orthorhombic IrO₅Sr₂ (Pnma) was studied in r2SCAN meta-GGA, where its Pugh's ductility index (B/G) equals 1.78, its speed of longitudinal sound waves equals 5.04 km s⁻¹, its transverse speed of sound equals 2.86 km s⁻¹, its Debye velocity equals 3.18 km s⁻¹, its θ_D equals 397 K and its lower limit of lattice thermal conductivity equals 1.1 W/mK. InAl2As3 (Cc) was studied in r2SCAN+rVV10, where its Pugh's ductility index (B/G) equals 1.84, its speed of longitudinal sound waves equals 5.24 km s⁻¹, its transverse speed of sound equals 2.94 km s⁻¹, its Debye velocity equals 3.27 km s⁻¹, its θ_D equals 336 K and its lower limit of lattice thermal conductivity equals 0.74 W/mK. Within r2SCAN meta-GGA, tetragonal lithium tantalate (P4mm) is found to have a Pugh's ductility index (B/G) of 2.02, a speed of longitudinal sound waves of 6.39 km s⁻¹, a transverse speed of sound of 3.49 km s⁻¹, a Debye velocity of 3.89 km s⁻¹, a θ_D of 501 K and a lower limit of lattice thermal conductivity of 1.4 W/mK. As measured, LiTaO3 (R3c) has a longitudinal speed of sound of 6.19 km/s (acoustic velocity for backward Brillouin scattering), a transverse speed of sound of 3.6 km/s and a Debye temperature of 504 K (from elastic constants, tantalum-rich crystal). Within r2SCAN+rVV10, triclinic C₉H₇I₂Mo (P1̄) is found to have a Pugh's ductility index (B/G) of 1.74, a speed of longitudinal sound waves of 2.52 km s⁻¹, a transverse speed of sound of 1.44 km s⁻¹, a Debye velocity of 1.60 km s⁻¹, a θ_D of 202 K and a lower limit of lattice thermal conductivity of 0.54 W/mK. monoclinic C₄H₁₀N₈NiS₂ (C2/c) was studied in r2SCAN+rVV10, where its Pugh's ductility index (B/G) equals 2.15, its speed of longitudinal sound waves equals 4.51 km s⁻¹, its transverse speed of sound equals 2.41 km s⁻¹, its Debye velocity equals 2.69 km s⁻¹, its θ_D equals 379 K and its lower limit of lattice thermal conductivity equals 1.2 W/mK. Within r2SCAN+rVV10, monoclinic BiSe₄Y₅ (C2/m) (remark: metallic, and in good metals electrons carry most of the heat) is found to have a Pugh's ductility index (B/G) of 2.05, a speed of longitudinal sound waves of 4.51 km s⁻¹, a transverse speed of sound of 2.45 km s⁻¹, a Debye velocity of 2.74 km s⁻¹, a θ_D of 278 K and a lower limit of lattice thermal conductivity of 0.61 W/mK. Within r2SCAN meta-GGA, triclinic CuLu₃O₆ (P1̄) is found to have a Pugh's ductility index (B/G) of 2.21, a speed of longitudinal sound waves of 5.37 km s⁻¹, a transverse speed of sound of 2.85 km s⁻¹, a Debye velocity of 3.18 km s⁻¹, a θ_D of 412 K and a lower limit of lattice thermal conductivity of 1.2 W/mK. tetragonal CaIn₉Sc₂ (P4/mmm) was studied in r2SCAN meta-GGA (remark: metallic, and in good metals electrons carry most of the heat), where its Pugh's ductility index (B/G) equals 2.19, its speed of longitudinal sound waves equals 3.59 km s⁻¹, its transverse speed of sound equals 1.91 km s⁻¹, its Debye velocity equals 2.14 km s⁻¹, its θ_D equals 222 K and its lower limit of lattice thermal conductivity equals 0.50 W/mK.